First-principles data

- InP: LAK unit cell volume (8 atoms) 214.1 Å³, volume per atom 26.76 Å³
- Pb3Be3S2Se4 (Cm): PBEsol+D3(BJ) unit cell volume 552.3 Å³, number of formula units Z 2, volume per atom 23.01 Å³
- Nd3S4 (I4/mmm): r²SCAN unit cell volume (14 atoms) 373.8 Å³
- SrMg2CrN4 (Pmn21): r²SCAN unit cell volume 218.2 Å³, number of formula units Z 2
- CoPdPt (C2/m): r²SCAN unit cell volume 167.4 Å³, number of atoms in the cell 12
- HfTi3O8 (Cm): GGA-PBEsol unit cell volume 301.4 Å³, number of formula units Z 2
- MgHg2Te3 (I-4m2): GGA-PBEsol unit cell volume (12 atoms) 410.1 Å³, volume per atom 34.18 Å³
- YPaTe4 (R-3m): r2SCANh unit cell volume (hexagonal axes, Z = 3) 602.6 Å³, volume per atom 33.48 Å³
- spinel Hf3N4: SevenNet-0 (machine-learned potential) unit cell volume (Z = 8) 742.9 Å³, volume per atom 13.27 Å³
- Eu2GaTaO6 (P21/c): GGA-PBE unit cell volume 250.0 Å³, number of formula units Z 2
- SiC (P3m1): GGA-PBE unit cell volume (10 atoms) 105.7 Å³
- HfTaAlC (P63mc): PET-OMAD-S (machine-learned potential) unit cell volume 120.6 Å³, number of atoms in the cell 8